| crystal | space group | case | method | remark | result |
|---|---|---|---|---|---|
| KBi(SO₄)Cl₂ | P2₁2₁2₁, No. 19 | - | r2SCAN meta-GGA | - | static relative permittivity 11.7 |
| AgBiOTe | P4/nmm, No. 129 | - | r2SCAN meta-GGA | - | atomic volume 21.2 Å3/atom |
| Y₅Ta₂O₁₂ | C2/m, No. 12 | - | r2SCAN meta-GGA | - | C44 59.4 GPa; C55 78.2 GPa; C66 63.2 GPa; C15 -4.2 GPa; C25 -0.7 GPa; C35 3.9 GPa |
| K₂SiO₂(NH₂)₂ | P2₁/c, No. 14 | p-type transport | r2SCAN with spin–orbit coupling | The holes are so heavy that they may hop rather than move in bands, which the calculation assumes | 600 K Seebeck coefficient when doped to 1e+18 carriers per cubic centimeter 834 uV/K; 600 K Seebeck coefficient when doped to 1e+19 carriers per cubic centimeter 636 uV/K; 600 K Seebeck coefficient when doped to 1e+20 carriers per cubic centimeter 438 uV/K; 600 K Seebeck coefficient when doped to 1e+21 carriers per cubic centimeter 238 uV/K |